- Ba3SrSn2O6 (space group No. 164), n-type carriers: r²SCAN with spin–orbit coupling highest power factor over relaxation time (300 K) 9.7 ×10¹⁰ W/(m K² s), highest power factor over relaxation time (600 K) 32 ×10¹⁰ W/(m K² s), highest power factor over relaxation time (900 K) 51 ×10¹⁰ W/(m K² s)
- Ba5As2O2 (space group No. 46), n-type carriers: HSE06 with spin–orbit coupling highest power factor over relaxation time (with a coefficient of at least 100 microvolt per K, 300 K) 2.1 ×10¹⁰ W/(m K² s)